Computed values

Compound & Symmetry & Functional & Remark & Result \\
\hline
monoclinic AgGaSTe & Cc, #9 & r2SCAN+SOC & The undoped crystal's own electrons and holes change the coefficient by 10 μV/K or more up to 10¹⁸ per cm³ at 900 K, and the second set's often at heavier doping and lower temperature too. Those values hang on the gap, and on giving electrons and holes the same relaxation time. r2SCAN usually makes a gap too narrow. HSE06 gives these bands a gap of 1.58 eV & undoped Seebeck coefficient (best conducting, 600 K) -389 μV/K; undoped Seebeck coefficient (best conducting, 900 K) -396 μV/K; undoped Seebeck coefficient (second, 600 K) -731 μV/K; undoped Seebeck coefficient (second, 900 K) -475 μV/K; undoped Seebeck coefficient (third, 600 K) -653 μV/K; undoped Seebeck coefficient (third, 900 K) -477 μV/K \\
cubic Cd$_2$LiPd & Fm$\bar{3}$m, #225 & DFT-r2SCAN & - & wavelength (dip in reflectance) 420 nm; reflectance (dip in reflectance) 40 % \\
trigonal BaBi$_2$O$_6$ & P$\bar{3}$1m, #162 & a thermal average over PBEsol's bands (fitted to HSE06's) & - & electrons' conductivity mass on HSE06's bands 0.483 mₑ \\
rhombohedral CrTi$_3$Zr$_2$ & R$\bar{3}$m, #166 & PET-OMat-S (machine-learned potential) & without LO-TO splitting & highest zone-center phonon 257 cm⁻¹ \\